Simulation summary

NaLaAu2Ge2 (P-3m1, No. 164) | PBE | volumetric mass density 8.97 g/cm3 | formation energy ΔEcp relative to the most competing phases 61 meV per atom | cohesive energy 3.68 eV per atom | DOS at the Fermi level 0.48 per eV per atom
CuPS (Pnma) | r2SCAN | volumetric mass density 4.05 g/cm3 | formation energy ΔEcp relative to the most competing phases 3 meV per atom | cohesive energy 3.71 eV per atom | DOS at the Fermi level 0.04 per eV per atom
InOF (Fddd) | r2SCAN | volumetric mass density 6.27 g/cm3 | cohesive energy 4.28 eV per atom; vs lab value: density = 6.6 g/cm³
Ca2ThS3 (P-3m1, No. 164) | r2SCAN+rVV10 | volumetric mass density 4.96 g/cm3 | formation energy ΔEcp relative to the most competing phases 69 meV per atom | cohesive energy 5.61 eV per atom | DOS at the Fermi level 0.35 per eV per atom
PtCd4 (Im-3m, No. 229) | r2SCAN | volumetric mass density 8.87 g/cm3 | cohesive energy 2.26 eV per atom | DOS at the Fermi level 0.23 per eV per atom
Tl3MnBr5 (P63/mcm, No. 193) | r2SCAN+U+rVV10 | volumetric mass density 6.56 g/cm3 | formation energy ΔEcp relative to the most competing phases 41 meV per atom
CsPbBrCl2 (P4/mmm) | r2SCAN+rVV10 | volumetric mass density 4.37 g/cm3 | formation energy ΔEcp relative to the most competing phases 33 meV per atom | cohesive energy 3.29 eV per atom
K2W3Mo3Se6 (P-6) | r2SCAN | volumetric mass density 7.01 g/cm3 | formation energy ΔEcp relative to the most competing phases -3 meV per atom | cohesive energy 4.86 eV per atom
δ-NbNi3 | r2SCAN | volumetric mass density 9.28 g/cm3 | cohesive energy 5.38 eV per atom | DOS at the Fermi level 0.63 per eV per atom
BaCu2Ga (R-3m, No. 166) | r2SCAN | volumetric mass density 6.17 g/cm3 | formation energy ΔEcp relative to the most competing phases 5 meV per atom | cohesive energy 3.42 eV per atom | DOS at the Fermi level 0.45 per eV per atom
LaPa3As4 (Pm-3m, No. 221) | r2SCAN | volumetric mass density 9.31 g/cm3 | cohesive energy 5.63 eV per atom | DOS at the Fermi level 1.178 per eV per atom
SrNbF7 (P21/m, No. 11) | r2SCAN | volumetric mass density 4.42 g/cm3 | formation energy ΔEcp relative to the most competing phases -90 meV per atom | cohesive energy 5.33 eV per atom
Hg2SnF6 (P-1, No. 2) | r2SCAN | volumetric mass density 7.05 g/cm3 | cohesive energy 3.18 eV per atom
YBiCr2O8 (F222, No. 22) | r2SCAN+U | volumetric mass density 5.37 g/cm3 | formation energy ΔEcp relative to the most competing phases 45 meV per atom
Mg(BF4)I (P42/mbc, No. 135) | r2SCAN | volumetric mass density 3.26 g/cm3 | formation energy ΔEcp relative to the most competing phases 35 meV per atom | cohesive energy 4.62 eV per atom
TcNiH2 (R-3m, No. 166) | r2SCAN | volumetric mass density 9.04 g/cm3 | formation energy ΔEcp relative to the most competing phases 131 meV per atom | cohesive energy 3.81 eV per atom | DOS at the Fermi level 0.69 per eV per atom